* Pd12Mn3W (P4/mmm): r²SCAN magnitude of the spin contribution to the manganese magnetic moment in the presence of SOC 4.19 μB, net spin magnetic moment including spin–orbit interaction 14.04 μB per formula unit
* V2Ni5Ir (Pbam): r²SCAN magnitude of the spin contribution to the vanadium magnetic moment in the presence of SOC 0.75 μB
* IrCuAc2O8 (P-1): r²SCAN magnitude of the spin contribution to the iridium magnetic moment in the presence of SOC 0.56 μB
* Pt4Rh4Cr (I4/mmm): r²SCAN magnitude of the spin contribution to the chromium magnetic moment in the presence of SOC 2.62 μB, magnitude of the spin contribution to the rhodium magnetic moment in the presence of SOC 0.51 μB, magnitude of the spin contribution to the platinum magnetic moment in the presence of SOC 0.15 μB, net spin magnetic moment including spin–orbit interaction 0.21 μB per formula unit
* AmCuFr2Cl6 (Fm-3m): r2SCAN+rVV10 magnitude of the spin contribution to the copper magnetic moment in the presence of SOC 0.18 μB, magnitude of the spin contribution to the americium magnetic moment in the presence of SOC 5.74 μB, net spin magnetic moment including spin–orbit interaction 5.84 μB per formula unit